Simulation summary

iron oxide (Fe4O5) (Cmcm) by r2SCAN+U → formation enthalpy -1.5 eV atom⁻¹
intermetallic Sc2W3Os2Ir (P4/mmm) by r²SCAN → magnetic moment per atom 0.0 μB per atom
AsGaOSr (P63mc) by r²SCAN → D_calc 4.97 g cm⁻³, formation energy ΔEcp relative to the most competing phases -87 meV/atom, cohesive energy (E_coh) 4.39 eV atom⁻¹
actinium aluminum silicide (AcAl2Si2) (I4/mmm) by GGA-PBEsol → magnetic moment per atom 0.0 μB per atom
cesium aluminum sulfide (CsAlS2) (P-43m) by G0W0 from r2SCAN → calculated smallest vertical QP gap minus fundamental QP gap (G₀W₀ without e–h interaction) 0.00 eV
AsRbTeZn2 (I4mm) by HSE06 with spin-orbit coupling → difference between the minimum direct gap and the fundamental gap (HSE06+SOC) 0.05 eV, valley splitting Δv of the valence band edge at the HSE06 level 0.000 meV
intermetallic Pt2Ga3 (P-3m1) by r2SCAN+rVV10 → calculated bandgap 0.0 eV
ordered Cs0.25Li0.75F (Pm-3m) by GGA-PBE → incompressibility 34 GPa